Compound  Symmetry  Method  Remark  Result
GaInMgF$_{6}$  #149  r2SCAN meta-GGA  signs depend on the cell's orientation  ionic contribution to the clamped EO tensor element r$_{22}$ -1.46 pm/V; ionic contribution to the clamped EO tensor element r$_{41}$ 0.98 pm/V
kesterite copper zinc germanium sulfide  #82  r2SCAN meta-GGA  signs depend on the cell's orientation  ionic contribution to the clamped EO tensor element r$_{41}$ 0.72 pm/V; ionic contribution to the clamped EO tensor element r$_{63}$ 0.58 pm/V; ionic contribution to the clamped EO tensor element r$_{51}$ 0.27 pm/V; ionic contribution to the clamped EO tensor element r$_{13}$ -0.08 pm/V